Within GGA-PBEsol, ordered Ge₀.₅Si₀.₅C (R3m) is found to have a unit cell volume (hexagonal axes, 12 atoms) of 138.5 Å³.
Within GFN1-xTB (tight binding), Ga3InN4 (Cm) is found to have a cell volume of 222.5 Å³ and a number of atoms in the cell of 16.
Within PBE+U, Tl₄Fe₃CoO₈ (P2) is found to have a unit cell volume of 221.4 Å³ and a number of atoms in the cell of 16.
LaFe2CoC (P4/mmm) was studied in r²SCAN, where its cell volume (Z = 1) equals 70.05 Å³.
In₆Sb₅N (P31m) was studied in GGA-PBEsol, where its cell volume V equals 364.3 Å³, its number of atoms in the cell equals 12 and its volume per atom equals 30.36 Å³.
Within HSE, anatase titanium dioxide (I4₁/amd) is found to have a conventional cell volume (12 atoms) of 135.9 Å³ and a volume per atom of 11.33 Å³.
Within r²SCAN, Mg(CO₂)(SO₄) (Imm2) is found to have a conventional cell volume of 238.5 Å³ and a number of atoms in the cell of 18.
Within HSE06+D3, InGaAl2Sb4 (I-42m) is found to have a unit cell volume of 466.9 Å³, a number of formula units Z of 2 and a volume per atom of 29.18 Å³.
Within SevenNet-0 (machine-learned potential), HfZrIr₆B (F-43m) is found to have a unit cell volume (36 atoms) of 535.9 Å³ and a volume per atom of 14.89 Å³.
Within PBE0, orthorhombic cobalt monophosphide is found to have a cell volume (8 atoms) of 88.48 Å³.
iridium was studied in r2SCAN-L, where its cell volume V equals 58.18 Å³ and its number of atoms in the cell equals 4.
HfCo₃ (R-3m) was studied in PET-OMat-S (machine-learned potential), where its unit-cell volume (hexagonal axes, Z = 9) equals 459.7 Å³.
Within r²SCAN, O3-potassium chromium disulfide is found to have a cell volume V (hexagonal axes) of 244.9 Å³, a number of atoms in the cell of 12 and a volume per atom of 20.41 Å³.
Within HSE03+SOC, CsAgHgSe2 (I-4m2) is found to have a cell volume of 298.0 Å³, a number of formula units Z of 2 and a volume per atom of 29.80 Å³.
Within GGA-PBEsol, La₄O₃Te₃ (P2/m) is found to have a unit cell volume (Z = 1) of 249.1 Å³.
Within r2SCAN+rVV10, C₈H₁₈Cd₂Cl₄N₂O₆ (P2₁/c) is found to have a unit cell volume (Z = 2) of 830.4 Å³ and a volume per atom of 10.38 Å³.